With r2SCAN, we obtain for Ni2IrGa3 (space group P4/mmm, no. 123) a width of the hyperbolic frequency range of 0.00 eV and an interband ε_2 averaged over 800–2500 nm of 21.
Calculations on Ta2Nb9 (space group C2/m) with r2SCAN yield a width of the hyperbolic frequency range of 0.00 eV and an interband ε_2 averaged over 800–2500 nm of 12.
Calculations on Rh5SnGe (space group P4/mmm, no. 123) with r2SCAN yield a width of the hyperbolic frequency range of 0.00 eV and an interband ε_2 averaged over 800–2500 nm of 54.
Calculations on MgRh2PtB (space group P4/mmm, no. 123) with r2SCAN yield a width of the hyperbolic frequency range of 0.00 eV and an interband ε_2 averaged over 800–2500 nm of 22.
With r2SCAN, we obtain for Ti3Mn2Ga3 (space group P-62m, no. 189) a width of the hyperbolic frequency range of 0.00 eV and an interband ε_2 averaged over 800–2500 nm of 42.
With r2SCAN+rVV10, we obtain for BaRh2Bi2 (space group P21/m) a width of the hyperbolic frequency range of 0.00 eV and an interband ε_2 averaged over 800–2500 nm of 36.
Calculations on V4WMo4 (space group I4/mmm, no. 139) with r2SCAN yield a width of the hyperbolic frequency range of 0.00 eV and an interband ε_2 averaged over 800–2500 nm of 41.
Calculations on Sc2TiNbN4 (space group P2/m) with r2SCAN yield a width of the hyperbolic frequency range of 0.18 eV and an interband ε_2 averaged over 800–2500 nm of 14.
Calculations on ScMg8 (space group I4/mmm, no. 139) with r2SCAN yield a width of the hyperbolic frequency range of 0.00 eV and an interband ε_2 averaged over 800–2500 nm of 68.
Calculations on BaCuSn4 (space group Cmcm) with r2SCAN yield a width of the hyperbolic frequency range of 0.00 eV and an interband ε_2 averaged over 800–2500 nm of 62.
With r2SCAN+rVV10, we obtain for NaBi (space group P4/mmm, no. 123) a width of the hyperbolic frequency range of 2.08 eV and an interband ε_2 averaged over 800–2500 nm of 1.4.
With r2SCAN, we obtain for MgAg4Al (space group Amm2, no. 38) a width of the hyperbolic frequency range of 0.00 eV and an interband ε_2 averaged over 800–2500 nm of 20.
With r2SCAN, we obtain for LaZn9In2 (space group R-3m, no. 166) a width of the hyperbolic frequency range of 0.00 eV and an interband ε_2 averaged over 800–2500 nm of 90.
With r2SCAN, we obtain for AuIn8Bi2 (space group C2/m) a width of the hyperbolic frequency range of 0.00 eV and an interband ε_2 averaged over 800–2500 nm of 70.
With r2SCAN, we obtain for YPdAu (space group I4mm, no. 107) a width of the hyperbolic frequency range of 0.00 eV and an interband ε_2 averaged over 800–2500 nm of 24.
With r2SCAN, we obtain for Ni3IrZn4 (space group Pmmm, no. 47) a width of the hyperbolic frequency range of 0.00 eV and an interband ε_2 averaged over 800–2500 nm of 32.
Calculations on La2PSe (space group R-3m, no. 166) with r2SCAN+rVV10 yield a width of the hyperbolic frequency range of 0.00 eV and an interband ε_2 averaged over 800–2500 nm of 3.1.
With r2SCAN, we obtain for SrCaCu2Zn2 (space group P-3m1, no. 164) a width of the hyperbolic frequency range of 0.00 eV and an interband ε_2 averaged over 800–2500 nm of 23.
With r2SCAN, we obtain for La4AgGa3 (space group P4/mmm, no. 123) a width of the hyperbolic frequency range of 0.00 eV and an interband ε_2 averaged over 800–2500 nm of 41.
Calculations on BaCa2MgAg4 (space group R-3m, no. 166) with r2SCAN yield a width of the hyperbolic frequency range of 0.00 eV and an interband ε_2 averaged over 800–2500 nm of 39.
With r2SCAN, we obtain for Mg2Ni3Sb (space group R-3m, no. 166) a width of the hyperbolic frequency range of 0.00 eV and an interband ε_2 averaged over 800–2500 nm of 38.
With r2SCAN, we obtain for AgGaAl (space group P3m1, no. 156) a width of the hyperbolic frequency range of 0.00 eV and an interband ε_2 averaged over 800–2500 nm of 72.
With r2SCAN, we obtain for La3Au2In (space group P4/mmm, no. 123) a width of the hyperbolic frequency range of 0.00 eV and an interband ε_2 averaged over 800–2500 nm of 36.
With r2SCAN, we obtain for CaYAg6 (space group C2/m) a width of the hyperbolic frequency range of 0.00 eV and an interband ε_2 averaged over 800–2500 nm of 36.
Calculations on Sr2Zn6Si3 (space group P-62m) with r2SCAN yield a width of the hyperbolic frequency range of 0.08 eV and an interband ε_2 averaged over 800–2500 nm of 14.
With r2SCAN, we obtain for BaNi2Zn9 (space group I4_1/amd, no. 141) a width of the hyperbolic frequency range of 0.00 eV and an interband ε_2 averaged over 800–2500 nm of 49.
Calculations on Tb6Ni2Sn (space group Immm, no. 71) with r2SCAN yield a width of the hyperbolic frequency range of 0.00 eV and an interband ε_2 averaged over 800–2500 nm of 39.
With r2SCAN, we obtain for Sc2Ni6B (space group R-3m, no. 166) a width of the hyperbolic frequency range of 0.00 eV and an interband ε_2 averaged over 800–2500 nm of 32.
Calculations on La2Pd4ZnGa3 (space group P-4m2) with r2SCAN yield a width of the hyperbolic frequency range of 0.00 eV and an interband ε_2 averaged over 800–2500 nm of 39.
Calculations on La2PdPt4Sn3 (space group P-4m2, no. 115) with r2SCAN yield a width of the hyperbolic frequency range of 0.00 eV and an interband ε_2 averaged over 800–2500 nm of 29.
Calculations on Ca3Pd5Al2 (space group P4/mbm, no. 127) with r2SCAN yield a width of the hyperbolic frequency range of 0.00 eV and an interband ε_2 averaged over 800–2500 nm of 33.
Calculations on LaZnIn5 (space group P4/mmm, no. 123) with r2SCAN yield a width of the hyperbolic frequency range of 0.00 eV and an interband ε_2 averaged over 800–2500 nm of 57.